Q: What does DFT-HSE06 give for orthorhombic Pb2SSe2Zn (Imm2)?
A: The unit cell volume (Z = 2) is 299.1 Å³.

Q: What does DFT-PBEsol give for tetragonal RuPt intermetallic (P4/mmm)?
A: The unit cell volume (2 atoms) is 28.24 Å³.